Zn7Pt4Sr3 in C2/m / r²SCAN / NN Pt–Zn separation: 2.53 angstrom / smallest zinc–zinc separation d_min: 2.65 angstrom / NN Sr–Pt separation: 3.10 angstrom
GaIn2CoLa6 in R-3 / r²SCAN / NN Co–In separation: 2.75 angstrom / NN La–Co separation: 3.01 angstrom / NN La–Ga separation: 3.15 angstrom
Al2PdHf in Cmcm / r²SCAN / NN Pd–Al separation: 2.49 angstrom / NN Hf–Pd separation: 2.74 angstrom
IrMn5V6 in Immm / r²SCAN / NN V–Mn separation: 2.59 angstrom / NN V–Ir separation: 2.61 angstrom
Zn4Y in I4/mmm / r²SCAN / smallest zinc–zinc separation d_min: 2.41 angstrom / NN Y–Zn separation: 2.94 angstrom
Sc5ZrCu4 in P4/mmm / r²SCAN / NN Sc–Cu separation: 2.79 angstrom / smallest zirconium–zirconium separation d_min: 3.23 angstrom
Sc5W2C7 in Cmmm / r²SCAN / smallest carbon–carbon separation d_min: 1.34 angstrom / NN W–C separation: 2.04 angstrom / NN Sc–C separation: 2.29 angstrom
FrV2S4 in Pnnm / r²SCAN / NN V–S separation: 2.35 angstrom / smallest francium–francium separation d_min: 3.40 angstrom
C8H8INO4S in P-1 / r2SCAN+rVV10 / NN H–O separation: 1.01 angstrom / NN H–N separation: 1.02 angstrom / NN C–H separation: 1.08 angstrom / NN C–O separation: 1.23 angstrom / smallest carbon–carbon separation d_min: 1.39 angstrom / NN O–S separation: 1.44 angstrom
Cr6Mo2V in C2/m / r²SCAN / smallest chromium–chromium separation d_min: 2.58 angstrom / NN Mo–Cr separation: 2.58 angstrom / NN V–Mo separation: 2.59 angstrom
C15H9Br3N2O4S in P-1 / r2SCAN+rVV10 / NN C–Br separation: 1.89 angstrom
Ho2GeI2 in R-3m / r2SCAN+rVV10 / NN Ho–Ge separation: 2.86 angstrom / NN Ho–I separation: 3.13 angstrom
AuMnSe2 in Ibam / r2SCAN+rVV10 / NN Mn–Se separation: 2.43 angstrom / NN Au–Se separation: 2.46 angstrom
Cu3Ca6N5 in P42mc / r²SCAN / NN Cu–N separation: 1.81 angstrom / NN Ca–N separation: 2.30 angstrom
monoclinic Zn7Mg4 / r²SCAN / smallest zinc–zinc separation d_min: 2.47 angstrom / smallest magnesium–magnesium separation d_min: 2.78 angstrom / NN Mg–Zn separation: 2.83 angstrom
AgPt3Sc4 in R-3m / r²SCAN / NN Sc–Pt separation: 2.81 angstrom / NN Sc–Ag separation: 2.89 angstrom
SnAu2SrS4 in I222 / r2SCAN+rVV10 / NN Au–S separation: 2.32 angstrom / NN Sn–S separation: 2.43 angstrom / NN Sr–S separation: 3.05 angstrom
Fe4Sc3P4 in Immm / r²SCAN / NN Fe–P separation: 2.31 angstrom / NN Sc–P separation: 2.65 angstrom
Zn12Sr in I4/mmm / r²SCAN / smallest zinc–zinc separation d_min: 2.56 angstrom / NN Sr–Zn separation: 3.20 angstrom
Sc2KRbS4 in P-6m2 / r²SCAN / NN Sc–S separation: 2.62 angstrom / NN K–S separation: 3.15 angstrom / NN Rb–S separation: 3.27 angstrom
IrGaS3 in P21/m / r2SCAN+rVV10 / NN Ga–S separation: 2.22 angstrom / NN Ir–S separation: 2.35 angstrom
IrSi2 in Fm-3m / r²SCAN / NN Ir–Si separation: 2.46 angstrom
Ba5Co5O13F in Cc / r2SCAN+U / NN Co–O separation: 1.76 angstrom / NN Ba–F separation: 2.64 angstrom / NN Ba–O separation: 2.70 angstrom
MoVNbO6 in C2/c / r2SCAN+U / NN Nb–O separation: 1.94 angstrom / NN V–O separation: 1.99 angstrom / NN Mo–O separation: 2.03 angstrom
AlNiLa in C2/m / r²SCAN / NN Ni–Al separation: 2.47 angstrom / NN La–Ni separation: 2.65 angstrom
SnTi4SiN2 in P-6m2 / r²SCAN / NN Ti–N separation: 2.09 angstrom / NN Ti–Si separation: 2.66 angstrom / NN Ti–Sn separation: 2.91 angstrom
HfCo4Pd in F-43m / r²SCAN / smallest cobalt–cobalt separation d_min: 2.39 angstrom / NN Co–Pd separation: 2.81 angstrom / NN Hf–Co separation: 2.81 angstrom
Na6CaI8 in Fm-3m / r2SCAN+rVV10 / NN Ca–I separation: 3.14 angstrom / NN Na–I separation: 3.19 angstrom
SnNi3Mg2 in P63/mmc / r²SCAN / smallest nickel–nickel separation d_min: 2.37 angstrom / NN Ni–Sn separation: 2.53 angstrom / smallest magnesium–magnesium separation d_min: 2.86 angstrom
Ru2HgRbO8 in C2/m / r²SCAN / NN Ru–O separation: 1.73 angstrom / NN Hg–O separation: 2.33 angstrom / NN Rb–O separation: 2.80 angstrom
Cr3CoNa4O8 in C2/m / r2SCAN+U / NN Co–O separation: 1.97 angstrom / NN Cr–O separation: 2.01 angstrom / NN Na–O separation: 2.32 angstrom
AlTc2 in I4/mmm / r²SCAN / smallest technetium–technetium separation d_min: 2.59 angstrom / NN Tc–Al separation: 2.64 angstrom